* Pd3Cu21Ag2Au10 (space group P4/mmm), (001) surface: RPBE energy of oxygen adsorption with the revised Perdew–Burke–Ernzerhof (RPBE) functional 1.94 eV, OOH adsorption energy using the revised PBE functional of Hammer, Hansen and Nørskov 3.99 eV, DFT-RPBE adsorption energy of atomic oxygen minus that of OOH -2.05 eV